DFT results

formula	space group	method	result
half-Heusler TiPtGe	F-43m	PET-OMat-S+D3(BJ) (machine-learned potential)	volume of the conventional unit cell 208.2 Å³; number of formula units Z 4; volume per atom 17.35 Å³
C15H11BrF3NO2S	P21	r2SCAN+rVV10	unit cell volume 748.0 Å³; number of formula units Z 2
Cu2CsF7	Pmma	r2SCAN	unit cell volume 285.6 Å³; number of atoms in the cell 20
Fe2Li2PAs	P4mm	PBEsol	unit cell volume 82.01 Å³; number of atoms in the cell 6
Ga3InP3Sb	P3m1	r2SCAN+rVV10	volume of the conventional unit cell 187.4 Å³; number of atoms in the cell 8
AlGaNP	P3m1	PBEsol	unit cell volume (Z = 1) 61.66 Å³
TiLaNO2	I2_12_12_1	r2SCAN+rVV10	unit-cell volume (Z = 4) 243.9 Å³
AuTlO	Cmmm	rev-vdW-DF2	volume of the conventional unit cell (24 atoms) 685.9 Å³
Ba2NiTiO5	Pmmm	r2SCAN+rVV10	unit cell volume (Z = 1) 120.6 Å³
InCu3O3	P-1	r2SCAN	conventional cell volume (Z = 2) 172.9 Å³; volume per atom 12.35 Å³
PdVTi2	Fm-3m	r2SCAN	volume of the unit cell (Z = 4) 246.9 Å³
CdRbCsCl4	I4mm	r2SCAN+rVV10	unit cell volume 446.5 Å³; number of atoms in the cell 14
GaFe3O6	Pna2_1	r2SCAN+U	unit cell volume (Z = 4) 424.0 Å³
VNbTaN3	P3m1	PET-OMAD-S (machine-learned potential)	unit cell volume (Z = 1) 59.73 Å³; volume per atom 9.955 Å³
Ni7O8	C2/m	PBE+U	unit cell volume 302.7 Å³; number of atoms in the cell 30
NbTaCN	P4/mmm	PBEsol	unit cell volume 42.85 Å³; number of formula units Z 1
Na2LiBrI2	Cmcm	r2SCAN	unit cell volume 704.6 Å³; number of formula units Z 4
InAu8	C2/m	PET-MAD-S 1.6 (machine-learned potential)	cell volume V 327.4 Å³; number of formula units Z 2
Ga3PSb2	P3m1	r2SCAN	unit cell volume 155.4 Å³; number of atoms in the cell 6; volume per atom 25.90 Å³
LiGa	Fd-3m	PBEsol	unit cell volume 233.1 Å³; number of atoms in the cell 16; volume per atom 14.57 Å³
Zn2CdMgBa2Se6	C2/m	PET-OMat-S (machine-learned potential)	cell volume 651.5 Å³; number of formula units Z 2; volume per atom 27.15 Å³
AlGa4InAs6	P3	PET-MAD-S 1.6 (machine-learned potential)	unit cell volume 284.8 Å³; number of atoms in the cell 12
CaIn2O4 (calcium indium oxide)	P2_1/m	vdW-DF3-opt2	unit cell volume 198.9 Å³; number of formula units Z 2
Sc2PbTe3Se	R3m	r2SCAN	unit cell volume (hexagonal axes, 21 atoms) 648.3 Å³; volume per atom 30.87 Å³
Ti3Cu	Pm-3n	WC	cell volume 119.7 Å³; number of formula units Z 2
AsON	I2_12_12_1	r2SCAN+rVV10	unit cell volume (Z = 4) 173.3 Å³
CrInO2	R-3m	PET-OMat-S (machine-learned potential)	unit cell volume (hexagonal axes, 12 atoms) 160.4 Å³
PbZrO3	R-3c	MACE-MPA-0 (machine-learned potential)	unit cell volume (hexagonal axes, Z = 6) 439.1 Å³
Zn2Cs2Sb4Te9	C2/m	HSEsol	volume of the unit cell 1208 Å³; number of atoms in the cell 34
NiPtCoFe	Pmmm	EAM (force field)	volume of the unit cell 46.91 Å³; number of atoms in the cell 4; volume per atom 11.73 Å³
cubic aluminum monophosphide	-	GFN1-xTB (tight binding)	unit-cell volume (8 atoms) 172.0 Å³
ZnCd2Te3	I-4m2	PET-MAD-S 1.6+D3(BJ) (machine-learned potential)	cell volume V 386.5 Å³; number of formula units Z 2